DFT results

Compound	Symmetry	Theory	Result
SrTaO2N	Cmcm	r2SCAN+rVV10	conventional cell volume (Z = 4) 275.2 Å³
nickel orthovanadate	P-1, no. 2	CHGNet 0.3.0 (machine-learned potential)	unit-cell volume (Z = 1) 162.1 Å³